Simulation summary

Formula	Symmetry	System	Functional	Remark	Result
InCaGe	P63/mmc, No. 194	-	DFT-HSE06	-	wavenumber of the lowest-lying optical phonon at the Brillouin zone centre (negative if imaginary) -79.40 cm⁻¹
Sc3C2	P-3m1, No. 164	at 15 GPa	DFT-PBEsol	-	wavenumber of the lowest-lying optical phonon at the Brillouin zone centre (negative if imaginary) 191.6 cm⁻¹
Zn5Cd2STe6	R3m, No. 160	-	DFT-r2SCAN	-	wavenumber of the lowest-lying optical phonon at the Brillouin zone centre (negative if imaginary) 19.75 cm⁻¹
In2Ge2ScGaTe6	C2, No. 5	-	PET-MAD-S 1.6 (machine-learned potential)	-	wavenumber of the lowest-lying optical phonon at the Brillouin zone centre (negative if imaginary) -63.81 cm⁻¹
ZrZnCu2S2Te2	Fmm2, No. 42	at 4 GPa	DFT-r2SCAN	-	wavenumber of the lowest-lying optical phonon at the Brillouin zone centre (negative if imaginary) 65.80 cm⁻¹
Sc4Sb3S	Cmmm	on the lattice of Sc4As3S	DFT-HSE06	-	wavenumber of the lowest-lying optical phonon at the Brillouin zone centre (negative if imaginary) 79.34 cm⁻¹
Hf4RuCo	I422	-	PET-OMat-S (machine-learned potential)	-	wavenumber of the lowest-lying optical phonon at the Brillouin zone centre (negative if imaginary) 57.41 cm⁻¹
PbCa4Te5	I4/mmm, No. 139	at 0.5 GPa	DFT-r2SCAN	-	wavenumber of the lowest-lying optical phonon at the Brillouin zone centre (negative if imaginary) 29.23 cm⁻¹; orientationally averaged electronic relative permittivity εr,∞ 8.427; isotropically averaged refractive index n(λ → ∞) 2.903
hexagonal Al4SiC4	-	[1-100] axis strained by +3%, remaining dimensions unchanged	DFT-r2SCAN	-	wavenumber of the lowest-lying optical phonon at the Brillouin zone centre (negative if imaginary) 84.20 cm⁻¹
Mn3WTi2	P4/mmm, No. 123	-	MACE-MPA-0 (machine-learned potential)	-	wavenumber of the lowest-lying optical phonon at the Brillouin zone centre (negative if imaginary) 95.01 cm⁻¹
CaMgPd6	P4/mmm	-	PET-MAD-S 1.6 (machine-learned potential)	-	wavenumber of the lowest-lying optical phonon at the Brillouin zone centre (negative if imaginary) 85.79 cm⁻¹
tetradymite-type Bi2Se2Te	-	biaxial ε∥ = -1.5%, (0001) plane	HSE06+D3(BJ)	-	wavenumber of the lowest-lying optical phonon at the Brillouin zone centre (negative if imaginary) 46.79 cm⁻¹
PbCdS2	P4/mmm, No. 123	-	SevenNet-0 (machine-learned potential)	-	wavenumber of the lowest-lying optical phonon at the Brillouin zone centre (negative if imaginary) -56.85 cm⁻¹
tetragonal SrTiO3	I4/mcm	+3.6% shear strain between [110] and [001]	DFT-PBEsol	doubtful: two programs disagree under PBEsol	wavenumber of the lowest-lying optical phonon at the Brillouin zone centre (negative if imaginary) -92.88 cm⁻¹
carbon monoxide	P213, No. 198	-	rVV10	doubtful	wavenumber of the lowest-lying optical phonon at the Brillouin zone centre (negative if imaginary) 28.48 cm⁻¹
In2MoNaF6	Fm-3m, No. 225	-	DFT-PBEsol	-	wavenumber of the lowest-lying optical phonon at the Brillouin zone centre (negative if imaginary) -63.18 cm⁻¹
PbCd3Sn4Se2Te6	Pm, No. 6	-	PET-OMAD-S (machine-learned potential)	-	wavenumber of the lowest-lying optical phonon at the Brillouin zone centre (negative if imaginary) 29.68 cm⁻¹
CuBa2O2F	R-3m, No. 166	-	SevenNet-l3i5 (machine-learned potential)	-	wavenumber of the lowest-lying optical phonon at the Brillouin zone centre (negative if imaginary) 40.51 cm⁻¹
ZnMg2PbSeTe3	Amm2, No. 38	-	DFT-r2SCAN	-	wavenumber of the lowest-lying optical phonon at the Brillouin zone centre (negative if imaginary) 42.95 cm⁻¹
1T-titanium(IV) selenide	-	-	r²SCAN+D3(BJ)	-	wavenumber of the lowest-lying optical phonon at the Brillouin zone centre (negative if imaginary) 145.1 cm⁻¹
AlIn3Te4	Pm-3m	-	PET-OMat-S (machine-learned potential)	-	wavenumber of the lowest-lying optical phonon at the Brillouin zone centre (negative if imaginary) 17.13 cm⁻¹
AlV2	Cmcm, No. 63	biaxial ε∥ = +3%, (010) plane	DFT-HSE06	-	wavenumber of the lowest-lying optical phonon at the Brillouin zone centre (negative if imaginary) -131.0 cm⁻¹
Au3Ti2	C2/m, No. 12	-	DFT-HSE06	doubtful	wavenumber of the lowest-lying optical phonon at the Brillouin zone centre (negative if imaginary) 82.02 cm⁻¹
aluminium antimonide	P42/mnm, No. 136	-	sX-LDA	-	wavenumber of the lowest-lying optical phonon at the Brillouin zone centre (negative if imaginary) 15.61 cm⁻¹
γ'-molybdenum monocarbide	P63/mmc, No. 194	at 12 GPa	DFT-PBEsol	-	wavenumber of the lowest-lying optical phonon at the Brillouin zone centre (negative if imaginary) 157.6 cm⁻¹
La2MgSiO6	I4/m, No. 87	-	DFT-r2SCAN	-	wavenumber of the lowest-lying optical phonon at the Brillouin zone centre (negative if imaginary) -37.71 cm⁻¹; orientationally averaged electronic relative permittivity εr,∞ 4.372; isotropically averaged refractive index n(λ → ∞) 2.091; ne − no 0.030
BiKSTe	R3m, No. 160	-	DFT-PBEsol	-	wavenumber of the lowest-lying optical phonon at the Brillouin zone centre (negative if imaginary) 70.71 cm⁻¹
Cs2KMoBrF5	I4mm	-3% biaxial strain in the (001) plane	DFT-PBEsol	-	wavenumber of the lowest-lying optical phonon at the Brillouin zone centre (negative if imaginary) 54.64 cm⁻¹
GaIn4AsP4	Imm2, No. 44	-	DFT-r2SCAN	-	wavenumber of the lowest-lying optical phonon at the Brillouin zone centre (negative if imaginary) 49.34 cm⁻¹; average κL at room temperature 23.14 W m-1 K-1; direction-averaged lattice contribution to the thermal conductivity at room temperature with every element isotopically pure 23.31 W m-1 K-1
CuZrMg2	I4/mmm, No. 139	-	DFT-PBEsol	-	wavenumber of the lowest-lying optical phonon at the Brillouin zone centre (negative if imaginary) 77.28 cm⁻¹; ab-plane electron-phonon resistivity at room temperature 33.59 micro-ohm cm; c-axis electron-phonon resistivity at room temperature 40.47 micro-ohm cm; electron-phonon coupling constant λ 0.320; mean free path of electrons at room temperature 7.297 nm
ZnCd3Te4	R3m	-	PET-OMAD-S+D3(BJ) (machine-learned potential)	-	wavenumber of the lowest-lying optical phonon at the Brillouin zone centre (negative if imaginary) 22.43 cm⁻¹
AlAsSiSe	P3m1, No. 156	-	MACE-MPA-0+D3(BJ) (machine-learned potential)	-	wavenumber of the lowest-lying optical phonon at the Brillouin zone centre (negative if imaginary) 64.60 cm⁻¹